Simulation summary

Task: estimate the r2SCAN result for Sr4CaO5 in I4/m (at 300 K).
Answer: median free path (heat carriers) 77 nm, median speed (heat carriers) 3.4 km/s and median lifetime (heat carriers) 21 ps

Q: What does r2SCAN+rVV10 shifted to the HSE06 gap give for Cs2RuBr6 in Fm-3m?
A: The direct absorption at 589 nm is 0.00 per μm and the efficiency of an ideal solar cell 0.5 μm thick by direct absorption is 16.3 %.

Q: What does r2SCAN give for orthorhombic YCuO3 in Pnma?
A: The mean electron mass is 1.50 electron masses.

Task: estimate the PBEsol result for tetragonal MgLa2Li3Al4 in P-4m2 (on the lattice of MgLa2Zn3Al4).
Answer: bulk modulus 61 GPa

Task: estimate the r2SCAN+U result for FePaGe2O8 in I-4m2.
Answer: electron mass (in the ab plane) 31 m_e and electron mass (along c) 18 m_e

Q: What does r2SCAN+rVV10 give for a Hf3Te2(001)/ZrMo2(100) stack?
A: The work of separation is 1.98 J/m², the shortest distance across is 2.77 Å and the contact potential is 0.44 eV.

Q: What does r2SCAN give for hexagonal Ta2InB in P63/mmc?
A: The colour CIELAB (L*) is 73, the colour CIELAB (a*) is 2, the colour CIELAB (b*) is 1 and the colour CIELAB (C*) is 2.

Task: estimate the a learned potential result for amorphous Si83Sr17 oxynitride with 19% N.
Answer: density 2.842 g/cm³, number density 71.095 atoms/nm³ and mean coordination of the cations 4.482

Q: What does HSE06 give for TiAl3-type Pd3In (+1% biaxial strain in the (110) plane)?
A: The lowest optical phonon at the zone centre (negative if imaginary) is 129.3 cm⁻¹.

Q: What does perturbation theory (r2SCAN) give for chalcopyrite AgAlTe2 (temperature: 600, bands: hse06, carriers: holes, doping: 19)?
A: The electronic permittivity, as AMSET was given it is 7.6.

Q: What does r2SCAN give for hexagonal Sc2Ir12P7 in P-6?
A: The volume is 15 Å³ per atom.

Q: What does r2SCAN give for orthorhombic GeO2 in Ima2?
A: The electron Frohlich coupling is 2.04, the electron polaron binding is 141 meV, the electron polaron mass is 0.76 m_e, the hole Frohlich coupling is 7.63 and the mean longitudinal polar phonon is 67 meV.